Simulation summary

crystal & space group & theory & result \\
\hline
Ag2TaXeF11 & C2/c & HSE & computed energy band gap 1.27 eV \\
hexagonal LuNi5 & P6/mmm & r²SCAN & bulk modulus 173 GPa \\